When ZrMg2O4 in Imma is calculated with MACE-MPA-0 (machine-learned potential), the volume of the unit cell (Z = 4) is 342.3 Å³.
When Ca4LiAs2Te in I4/mcm is calculated with PBE, the unit-cell volume is 886.4 Å³ and the number of formula units Z is 4.
We ran PBEsol on Al4CdP4Te in R3m and found that its conventional cell volume (hexagonal axes) is 677.0 Å³ and its number of atoms in the cell is 30.
We ran r²SCAN+rVV10 on Rb2ZrAs2 in I-42d and found that its unit cell volume is 681.2 Å³, its number of formula units Z is 4 and its volume per atom is 34.06 Å³.
When MgBeO2 in P3m1 is calculated with r²SCAN+U, the unit cell volume is 33.88 Å³ and the number of atoms in the cell is 4.
When Be2SiO4 in Pmn21 is calculated with r2SCAN, the volume of the conventional unit cell (Z = 2) is 122.6 Å³.
We ran GAM on alpha-quartz SiO2 in P3221 and found that its conventional cell volume (Z = 3) is 117.3 Å³ and its volume per atom is 13.03 Å³.
We ran PBEsol on LiGaS2 in I-42d and found that its unit cell volume (Z = 4) is 322.0 Å³.
When SrK3F5 in P21/m is calculated with r2SCAN, the unit cell volume (72 atoms) is 1328 Å³.
We ran PBE+D3(BJ) on Cd2SSe in P3m1 and found that its unit cell volume (4 atoms) is 106.6 Å³.
When AlZn11Mg in C2/m is calculated with r2SCAN, the volume of the conventional unit cell is 395.2 Å³, the number of atoms in the cell is 26 and the volume per atom is 15.20 Å³.
We ran r²SCAN+rVV10 on PdHfF6 in R-3 and found that its unit cell volume (hexagonal axes, 24 atoms) is 338.9 Å³.
When t-Se is calculated with B3LYP (remark: it relaxed far from the starting structure), the unit cell volume (3 atoms) is 124.7 Å³.
We ran PBE on CuAgLi4Sb2 in R3m and found that its cell volume V (hexagonal axes) is 412.0 Å³ and its number of formula units Z is 3.
When Au2Y3 in Cmmm is calculated with PET-OMAD-S (machine-learned potential), the volume of the unit cell (10 atoms) is 255.1 Å³.
When Ga2BSb3 in Imm2 is calculated with optB88-vdW, the unit cell volume (Z = 2) is 314.2 Å³.